First-principles data

Task: estimate the r²SCAN result for Fe4Ru8GaSi3 (space group R-3m).
Answer: iron 3d density of states at the Fermi energy per eV per iron atom 0.36, ruthenium 4d density of states at the Fermi energy per eV per ruthenium atom 1.02, gallium 4s density of states at the Fermi energy per eV per gallium atom 0.019, gallium 4p density of states at the Fermi energy per eV per gallium atom 0.071 and silicon 3p density of states at the Fermi energy per eV per silicon atom 0.067

Q: What does r²SCAN give for CrNi12Si3 (space group P4/mmm)?
A: The chromium 3d density of states at the Fermi energy per eV per chromium atom is 0.91, the nickel 3d density of states at the Fermi energy per eV per nickel atom is 0.63 and the silicon 3p density of states at the Fermi energy per eV per silicon atom is 0.10.

Task: estimate the r²SCAN result for FeRuRh3 (space group P21/m).
Answer: iron 3d density of states at the Fermi energy per eV per iron atom 0.65, ruthenium 4d density of states at the Fermi energy per eV per ruthenium atom 0.99 and rhodium 4d density of states at the Fermi energy per eV per rhodium atom 0.86

Task: estimate the r²SCAN result for Ca2CuAu2 (space group Immm).
Answer: calcium 3d density of states at the Fermi energy per eV per calcium atom 0.39, copper 3d density of states at the Fermi energy per eV per copper atom 0.067 and gold 5d density of states at the Fermi energy per eV per gold atom 0.052

Task: estimate the r2SCAN+rVV10 result for Sr2InSnSe5 (space group Cmc21).
Answer: strontium 4d density of states at the Fermi energy per eV per strontium atom 0.10, indium 5s density of states at the Fermi energy per eV per indium atom 0.072, indium 5p density of states at the Fermi energy per eV per indium atom 0.066, tin 5s density of states at the Fermi energy per eV per tin atom 1.03, tin 5p density of states at the Fermi energy per eV per tin atom 0.16 and selenium 4p density of states at the Fermi energy per eV per selenium atom 0.43

Task: estimate the r²SCAN result for Y6IrZn5 (space group Cmmm).
Answer: yttrium 4d density of states at the Fermi energy per eV per yttrium atom 0.80, iridium 5d density of states at the Fermi energy per eV per iridium atom 0.15 and zinc 3d density of states at the Fermi energy per eV per zinc atom 0.013

Task: estimate the r²SCAN result for BaMg4Sn3 (space group P4/mmm).
Answer: barium 5d density of states at the Fermi energy per eV per barium atom 0.15, tin 5s density of states at the Fermi energy per eV per tin atom 0.005 and tin 5p density of states at the Fermi energy per eV per tin atom 0.16

Task: estimate the r2SCAN+rVV10 result for La6TeSe3S2 (space group C2/m).
Answer: lanthanum 5d density of states at the Fermi energy per eV per lanthanum atom 0.82, lanthanum 4f density of states at the Fermi energy per eV per lanthanum atom 0.20, tellurium 5s density of states at the Fermi energy per eV per tellurium atom 0.002, tellurium 5p density of states at the Fermi energy per eV per tellurium atom 0.068, selenium 4p density of states at the Fermi energy per eV per selenium atom 0.067 and sulfur 3p density of states at the Fermi energy per eV per sulfur atom 0.061

Q: What does r²SCAN give for BaTa2Nb2O6 (space group P4/mmm)?
A: The barium 5d density of states at the Fermi energy per eV per barium atom is 0.032, the tantalum 5d density of states at the Fermi energy per eV per tantalum atom is 0.67, the niobium 4d density of states at the Fermi energy per eV per niobium atom is 0.17 and the oxygen 2p density of states at the Fermi energy per eV per oxygen atom is 0.033.

Task: estimate the r²SCAN result for SrNi2Al9 (space group I41/amd).
Answer: strontium 4d density of states at the Fermi energy per eV per strontium atom 0.35, nickel 3d density of states at the Fermi energy per eV per nickel atom 0.33 and aluminum 3p density of states at the Fermi energy per eV per aluminum atom 0.21

Task: estimate the r²SCAN result for MgMn3Pt12 (space group P4/mmm).
Answer: manganese 3d density of states at the Fermi energy per eV per manganese atom 0.22 and platinum 5d density of states at the Fermi energy per eV per platinum atom 0.81

Task: estimate the r²SCAN result for Pd2Pt5Ag (space group Pbam).
Answer: palladium 4d density of states at the Fermi energy per eV per palladium atom 1.54, platinum 5d density of states at the Fermi energy per eV per platinum atom 1.61 and silver 4d density of states at the Fermi energy per eV per silver atom 0.20

Task: estimate the r²SCAN result for LaTiGe3 (space group P63/mmc).
Answer: lanthanum 5d density of states at the Fermi energy per eV per lanthanum atom 0.15, lanthanum 4f density of states at the Fermi energy per eV per lanthanum atom 0.081, titanium 3d density of states at the Fermi energy per eV per titanium atom 0.55, germanium 4s density of states at the Fermi energy per eV per germanium atom 0.017 and germanium 4p density of states at the Fermi energy per eV per germanium atom 0.12

Task: estimate the r²SCAN result for Ba2AuAl7 (space group P-4m2).
Answer: barium 5d density of states at the Fermi energy per eV per barium atom 0.43, gold 5d density of states at the Fermi energy per eV per gold atom 0.12 and aluminum 3p density of states at the Fermi energy per eV per aluminum atom 0.30

Task: estimate the r²SCAN result for Zr5GeSb2 (space group I4/mcm).
Answer: zirconium 4d density of states at the Fermi energy per eV per zirconium atom 0.81, germanium 4s density of states at the Fermi energy per eV per germanium atom 0.006, germanium 4p density of states at the Fermi energy per eV per germanium atom 0.10, antimony 5s density of states at the Fermi energy per eV per antimony atom 0.008 and antimony 5p density of states at the Fermi energy per eV per antimony atom 0.080

Q: What does r²SCAN give for LaAu8Al4 (space group I4/mmm)?
A: The lanthanum 5d density of states at the Fermi energy per eV per lanthanum atom is 0.84, the lanthanum 4f density of states at the Fermi energy per eV per lanthanum atom is 0.070, the gold 5d density of states at the Fermi energy per eV per gold atom is 0.11 and the aluminum 3p density of states at the Fermi energy per eV per aluminum atom is 0.36.